revPBE predicts that TaSbO5 in Amm2 has a cell volume (14 atoms) of 200.5 Å³.

r²SCAN predicts that RhPd5 in P4/mmm has a cell volume of 89.04 Å³, a number of formula units Z of 1 and a volume per atom of 14.84 Å³.

MACE-MPA-0 (machine-learned potential) predicts that SnSiGe2 in P3m1 has a cell volume of 303.3 Å³ and a number of formula units Z of 3.

GGA-PBE predicts that Al2PAs in P-4m2 has a cell volume of 88.61 Å³ and a number of formula units Z of 1.

r²SCAN predicts that NbAlC in P4/nmm has a cell volume (Z = 2) of 78.41 Å³.

r²SCAN gives MoPd in Pmma a cell volume (4 atoms) of 59.88 Å³.

GGA-PBEsol gives Cs2Mg2Au2SeS3 in Cm a cell volume of 538.2 Å³ and a number of formula units Z of 2.

SevenNet-l3i5 (machine-learned potential) gives Ag2RuBr6 in Fm-3m (remark: not the ground state) a cell volume (36 atoms) of 983.9 Å³.